Calculated properties

C13H12N4O [P21]
functional: r²SCAN+rVV10
unit cell volume (60 atoms): 556.2 Å³
volume per atom: 9.270 Å³

MgCa5SSe5 [#8]
functional: LDA
unit cell volume: 563.8 Å³
number of atoms in the cell: 24

PtSr3KO6 [#167]
functional: r2SCAN
unit cell volume (hexagonal axes): 980.1 Å³
number of atoms in the cell: 66

fluorite-type SiO2
functional: PBEsol
unit cell volume: 94.02 Å³
number of atoms in the cell: 12

IrV3 [#225]
functional: r2SCAN
unit cell volume (Z = 4): 212.4 Å³

AlGa2SbAs2 [#8]
functional: PBEsol
unit cell volume: 296.1 Å³
number of formula units Z: 2

CdHgBeO3 [#44]
functional: PBEsol
unit cell volume: 149.4 Å³
number of atoms in the cell: 12

Y3ScO6 [Ia-3]
functional: r2SCAN
unit cell volume: 1131 Å³
number of atoms in the cell: 80
volume per atom: 14.14 Å³